Calculated properties

Mg₃Y₃Cu₂Ga (P31m), neutral gallium-on-magnesium antisite defect (GaMg), cell size N_atoms = 27
functional: HSE06
N(E) within ~0.4 eV of E_F: 0.543 states/eV per atom

ReSSe (P3m1)
functional: r²SCAN+D3(BJ)
N(E) within ~0.4 eV of E_F: 0.843 states/eV per atom

Y2PdAg (Fm-3m)
functional: HSE06
N(E) within ~0.4 eV of E_F: 0.561 states/eV per atom

V₅Ge (Cmmm)
functional: BLYP
N(E) within ~0.4 eV of E_F: 1.016 states/eV per atom

SrAgZnSi2 (I-4m2), In substituting for Zn, 1 in 5
functional: v2-sregTM
N(E) within ~0.4 eV of E_F: 0.219 states/eV per atom

Mo₃Al₂GaSb₃ (Fmm2)
functional: r²SCAN+SOC
N(E) within ~0.4 eV of E_F: 0.149 states/eV per atom
MoAlSb–MoGaSb mixing energy (I4mm endmembers as reference): 1.913 meV atom⁻¹

Hf₂Nb₂CN₃ (P4/mmm), titanium-on-hafnium substitution (TiHf) (next to 6 N), substitution level 1/8
functional: PBEsol
N(E) within ~0.4 eV of E_F: 0.402 states/eV per atom

La₈AsSe₄S₃ (R3̄m), neutral vacant lanthanum site (VLa) (next to 1 As, 2 S and 3 Se), cell size N_atoms = 32
functional: HSE06
N(E) within ~0.4 eV of E_F: 0.378 states/eV per atom

Nb₅Si₃ (Fmmm), lithium-on-silicon substitution (LiSi) (site 2 of 3), substitution level 1/12
functional: r²SCAN+rVV10
N(E) within ~0.4 eV of E_F: 0.348 states/eV per atom

MgIn8 (I4/mmm), Zn substituting for Mg, 1 in 4
functional: r²SCAN
remark: doubtful
N(E) within ~0.4 eV of E_F: 0.443 states/eV per atom

V₄N₂PAs (P6̄m2)
functional: LDA
N(E) within ~0.4 eV of E_F: 0.739 states/eV per atom

BaLaRu2Ge2 (P4mm)
functional: SOGGA
N(E) within ~0.4 eV of E_F: 0.671 states/eV per atom